formula	symmetry	method	remark	result
antifluorite Na2Se	-	PW91	-	volume of the conventional unit cell (12 atoms) 324.0 Å³; volume per atom 27.00 Å³
tetragonal ZrRhAu	I4mm	N12	-	volume of the conventional unit cell (6 atoms) 104.1 Å³
hexagonal Zn3S2Se	P6_3mc	Stillinger-Weber (force field)	-	volume of the conventional unit cell (Z = 2) 250.5 Å³; volume per atom 20.87 Å³
monoclinic LaNbO4	P2_1/c	r²SCAN+rVV10	-	volume of the conventional unit cell 336.7 Å³; number of formula units Z 4; volume per atom 14.03 Å³
K2CuF4	I4/mmm	SevenNet-0 (machine-learned potential)	not the ground state	volume of the conventional unit cell (14 atoms) 222.6 Å³
cubic Cd3HgTe4	P-43m	PET-OMat-S+D3(BJ) (machine-learned potential)	-	volume of the conventional unit cell 278.8 Å³; number of atoms in the cell 8
rhombohedral Re6Co2PbO18	R-3m	PBE+U	-	volume of the conventional unit cell (hexagonal axes, Z = 3) 1109 Å³; volume per atom 13.69 Å³
monoclinic Na3AgCrO5	P2_1/m	r²SCAN+U	-	volume of the conventional unit cell 311.0 Å³; number of formula units Z 2; volume per atom 15.55 Å³
hexagonal Li6SrON2	P-6m2	r²SCAN	-	volume of the conventional unit cell 205.4 Å³; number of atoms in the cell 20
trigonal CV2	P-3m1	optB86b-vdW	-	volume of the conventional unit cell (3 atoms) 32.16 Å³
trigonal Na2SO3	P-3	PET-OMat (a learned potential that was trained on PBE), at its own relaxed structure and not DFT's	-	volume of the conventional unit cell 164.4 Å³; number of atoms in the cell 12
monoclinic K2Ge2Se5	P2_1/c	HSE	-	volume of the conventional unit cell (Z = 8) 2426 Å³